crystal	space group	theory	result	observed
WMoN	Pbcm, #57	r2SCAN	density 13.56 g/cm3; energy relative to competing phases 74 meV per atom; cohesive energy 6.42 eV/atom; density of states at the Fermi level 0.38 per eV per atom	-
Ge3As2Te6	R3m, #160	r2SCAN+rVV10	density 6.21 g/cm3	Ge3As2Te6 (trigonal, R-3m): density 6.29 g/cm³ (X-ray density)
CaIrF6	Fm-3m, #225	r2SCAN	density 3.94 g/cm3	-
CuFeO2	Pc, #7	r2SCAN+U	density 4.55 g/cm3; energy relative to competing phases 149 meV per atom	CuFeO2 (delafossite, R-3m): density 5.41 g/cm³
Ba2PF	Cmcm, #63	r2SCAN	density 4.48 g/cm3; energy relative to competing phases 23 meV per atom; cohesive energy 4.41 eV/atom	-
MgB12H12	R-3	r2SCAN	density 1.16 g/cm3; cohesive energy 4.43 eV/atom	-
Sc2Mo3Mn4Ga3C6	P-62m, #189	r2SCAN	density 6.76 g/cm3; energy relative to competing phases 11 meV per atom; cohesive energy 5.43 eV/atom; density of states at the Fermi level 0.27 per eV per atom	-
In2Te5(I)	Cc, #9	r2SCAN+rVV10	density 5.87 g/cm3; energy relative to competing phases -6 meV per atom; cohesive energy 2.85 eV/atom	-